DFT results

rhombohedral TlRu(SO₄)₂ (R3̄, no. 148)
functional: r²SCAN
unit cell volume (hexagonal axes, 36 atoms): 499.3 Å³

tetragonal ZrNbC₂ (P4/mmm, no. 123)
functional: PET-OMAD-S (machine-learned potential)
unit cell volume: 47.16 Å³
number of atoms in the cell: 4
volume per atom: 11.79 Å³

tetragonal BaLa₅Te₈ (I4̄, no. 82)
functional: r2SCAN+rVV10
unit cell volume (Z = 2): 929.3 Å³

B6N5P (R32)
functional: rev-vdW-DF2
unit cell volume (hexagonal axes, 36 atoms): 367.9 Å³
volume per atom: 10.22 Å³

rhombohedral Ru₂Ni₃Cu₂ (R3̄m, no. 166)
functional: r²SCAN
unit cell volume (hexagonal axes, 21 atoms): 251.0 Å³
volume per atom: 11.95 Å³

Th3CuAl5 (P-62m)
functional: r²SCAN
unit cell volume: 206.9 Å³
number of atoms in the cell: 9

CsHF2 (I4/mcm)
functional: PBE+D3
unit cell volume: 310.9 Å³
number of atoms in the cell: 16

orthorhombic LiCuS (Cmcm, no. 63)
functional: PBEsol
unit cell volume: 172.1 Å³
number of formula units Z: 4

orthorhombic rhodium(III) sulfide (Pbcn, no. 60)
functional: r2SCAN+rVV10
unit cell volume: 312.2 Å³
number of atoms in the cell: 20

hexagonal Mo₃InTe₃ (P6₃/m, no. 176)
functional: r²SCAN
unit cell volume (Z = 2): 367.2 Å³

tetragonal Ti₃Zn₂In (P4/mmm, no. 123)
functional: MACE-MPA-0 (machine-learned potential)
unit cell volume (Z = 1): 100.6 Å³

tetragonal Ra₂NiScPO₃ (P4/nmm, no. 129)
functional: r²SCAN
unit cell volume (16 atoms): 291.7 Å³
volume per atom: 18.23 Å³

orthorhombic Zr₃TiO₈ (C222, no. 21)
functional: PBEsol
unit cell volume: 323.8 Å³
number of formula units Z: 2
volume per atom: 13.49 Å³

orthorhombic TiNb₅C₂As₂ (Amm2, no. 38)
functional: PBEsol
unit cell volume: 285.4 Å³
number of formula units Z: 2
volume per atom: 14.27 Å³

hexagonal Sc₃GaN₂ (P6₃/mmc, no. 194)
functional: PBEsol
unit cell volume: 168.2 Å³
number of formula units Z: 2

hexagonal Ca₂LaSi₆ (P6/mmm, no. 191)
functional: OFR2
unit cell volume: 185.0 Å³
number of atoms in the cell: 9
volume per atom: 20.56 Å³